First-principles data

With DFT (r2SCAN), we obtain for monoclinic Ag<sub>2</sub>F<sub>6</sub>Li (Pc) a shear modulus of 18 GPa and a modulus of elasticity of 50 GPa. Calculations on tetragonal Ge<sub>2</sub>O<sub>8</sub>TaY (I-4m2) (+1.5% [001] uniaxial strain) with CHGNet 0.3.0 (machine-learned potential) yield a cell volume per atom of 12.4 Å³/atom. With r²SCAN+U, we obtain for monoclinic Cu<sub>2</sub>Mo<sub>3</sub>O<sub>12</sub>Rb<sub>2</sub> (C2/c) an electron occupation of the 4p subshell per rubidium atom of 6.0, an occupied Rb 4p band center relative to the valence band maximum of -8.29 eV, an electron occupation of the 3d subshell per copper atom of 9.1, an occupied Cu 3d band center relative to the valence band maximum of -3.09 eV, an electron occupation of the 4d subshell per molybdenum atom of 3.4 and an occupied Mo 4d band center relative to the valence band maximum of -3.67 eV. Calculations on CoRe2O8·4H2O (P-1) with r²SCAN+U+rVV10 yield an elastic stiffness constant C<sub>44</sub> of 16.3 GPa, an elastic stiffness constant C<sub>55</sub> of 12.7 GPa, an elastic stiffness constant C<sub>66</sub> of 20.5 GPa, an elastic stiffness constant C<sub>14</sub> of -2.0 GPa, an elastic stiffness constant C<sub>15</sub> of 1.6 GPa and an elastic stiffness constant C<sub>16</sub> of -7.0 GPa. With r²SCAN and r²SCAN+rVV10, we obtain for tetragonal Al<sub>2</sub>AuCuTe<sub>4</sub> (I-4) a highest polar longitudinal optical phonon frequency of 329 cm⁻¹. With DFT (r2SCAN), we obtain for Zr2Ru6B (Fm-3m) a Ru–B nearest-neighbor distance of 2.10 Å and a Zr–Ru nearest-neighbor distance of 2.84 Å. Calculations on monoclinic B<sub>4</sub>CuLa<sub>2</sub>Ni<sub>4</sub> (C2/m) with DFT (r2SCAN) yield a density of electronic states at ε<sub>F</sub> of 0.46 per eV per atom. With DFT (r2SCAN), we obtain for orthorhombic Ga<sub>2</sub>La<sub>3</sub>Rh<sub>3</sub> (Cmcm) a R at λ = 450 nm of 54 %, a R at λ = 550 nm of 52 %, a R at λ = 633 nm of 53 % and a R at λ = 650 nm of 54 %. With DFT (r2SCAN), we obtain for TiAs2O7 (P21/c) (at 300 K) a median phonon MFP for thermal transport of 16 nm, a median group velocity v<sub>g</sub> of the heat carriers of 2.5 km/s and a median relaxation time τ of the heat carriers of 6.4 ps. Calculations on tetragonal Bi<sub>2</sub>Hf<sub>3</sub>Sc (P-4m2) with PET-OMat-S (machine-learned potential) yield a cell volume per atom of 24.1 Å³/atom. Calculations on the (11-23) facet of rhombohedral Ag<sub>2</sub>O<sub>6</sub>TeZr (R-3) with DFT (r2SCAN) yield a valence band maximum below the vacuum level of 5.19 eV. Calculations on dilute N<sub>Se</sub> in rhombohedral Ir<sub>3</sub>Se<sub>8</sub> (R-3) with DFT (r2SCAN) yield an enthalpy of solution at saturation of 2.74 eV and a volume difference relative to the pure host of -11.0 Å³ per solute atom.